Simulation summary

| compound | symmetry | case | method | remark | result |
|---|---|---|---|---|---|
| geikielite (MgO3Ti) | - | negative charge carriers (e⁻) | r2SCAN + spin-orbit coupling | The electrons are so heavy that they may hop rather than move in bands, which the calculation assumes | Seebeck coefficient at 900 K (doping 1e+18 per cm³) -899 μV/K; Seebeck coefficient at 900 K (doping 1e+19 per cm³) -701 μV/K; Seebeck coefficient at 900 K (doping 1e+20 per cm³) -502 μV/K; Seebeck coefficient at 900 K (doping 1e+21 per cm³) -303 μV/K |
| AgCaMgY | #216 | uniaxial strain ∥ [110]: +1.2% | PBEsol | without LO-TO splitting | highest zone-center phonon frequency 229 cm⁻¹ |